Calculated properties

## Bi2ZnTiO6 (space group P4mm, No. 99)
r²SCAN results
nearest-neighbour bond length d(Ti–O): 1.77 Å
nearest-neighbour bond length d(Zn–O): 1.88 Å
nearest-neighbour bond length d(Bi–O): 2.30 Å

## Ti2FeCo (space group Fm-3m)
r²SCAN results
nearest-neighbour bond length d(Ti–Co): 2.58 Å
nearest-neighbour bond length d(Ti–Fe): 2.58 Å

## La12MgIn3 (space group P4/mmm, No. 123)
r²SCAN results
NN La–La separation: 3.55 Å
nearest-neighbour bond length d(La–In): 3.58 Å
nearest-neighbour bond length d(La–Mg): 3.61 Å

## Ba2Pt4ZnAs3 (space group P-4m2)
r²SCAN results
nearest-neighbour bond length d(Pt–As): 2.55 Å
nearest-neighbour bond length d(Pt–Zn): 2.55 Å
nearest-neighbour bond length d(Ba–Zn): 3.38 Å

## YAuZn (space group Pnma, No. 62)
r²SCAN results
nearest-neighbour bond length d(Au–Zn): 2.62 Å
nearest-neighbour bond length d(Y–Au): 3.01 Å

## ordered Hf0.25Ti0.75Fe (space group P4/mmm, No. 123)
r²SCAN results
nearest-neighbour bond length d(Ti–Fe): 2.56 Å
nearest-neighbour bond length d(Hf–Fe): 2.61 Å

## Fr2LiAcBr6 (space group Fm-3m, No. 225)
r2SCAN+rVV10 results
nearest-neighbour bond length d(Li–Br): 2.70 Å
nearest-neighbour bond length d(Ac–Br): 2.99 Å
nearest-neighbour bond length d(Fr–Br): 4.03 Å

## Ag8BiTe6 (space group R-3)
r2SCAN+rVV10 results
nearest-neighbour bond length d(Ag–Te): 2.77 Å
nearest-neighbour bond length d(Bi–Te): 3.14 Å

## Ti5Rh4Pd (space group Pmmm, No. 47)
r²SCAN results
nearest-neighbour bond length d(Ti–Rh): 2.61 Å
nearest-neighbour bond length d(Ti–Pd): 2.75 Å

## C16H12Cl2O2 (space group P-1, No. 2)
r2SCAN+rVV10 results
nearest-neighbour bond length d(C–H): 1.08 Å
nearest-neighbour bond length d(C–O): 1.21 Å
NN C–C separation: 1.39 Å
nearest-neighbour bond length d(C–Cl): 1.77 Å

## Sr4CoFeO8 (space group Cmmm)
r2SCAN+U results
nearest-neighbour bond length d(Fe–O): 1.87 Å
nearest-neighbour bond length d(Co–O): 1.90 Å
nearest-neighbour bond length d(Sr–O): 2.48 Å

## YPdAgIn (space group F-43m, No. 216)
r²SCAN results
nearest-neighbour bond length d(Pd–In): 2.97 Å
nearest-neighbour bond length d(Y–Ag): 2.97 Å
nearest-neighbour bond length d(Y–Pd): 2.97 Å

## MnGaPa2O8 (space group C2/m, No. 12)
r²SCAN results
nearest-neighbour bond length d(Mn–O): 1.89 Å
nearest-neighbour bond length d(Ga–O): 1.90 Å
nearest-neighbour bond length d(Pa–O): 2.07 Å

## InZrS2 (space group R-3m, No. 166)
r2SCAN+rVV10 results
nearest-neighbour bond length d(Zr–S): 2.56 Å
nearest-neighbour bond length d(In–S): 2.89 Å

## Co2ZnSn (space group P4/mmm, No. 123)
r²SCAN results
nearest-neighbour bond length d(Co–Sn): 2.60 Å
nearest-neighbour bond length d(Co–Zn): 2.60 Å

## LaNiIrGa2 (space group P4/nmm, No. 129)
r²SCAN results
nearest-neighbour bond length d(Ni–Ga): 2.42 Å
nearest-neighbour bond length d(Ir–Ga): 2.51 Å
nearest-neighbour bond length d(La–Ir): 3.21 Å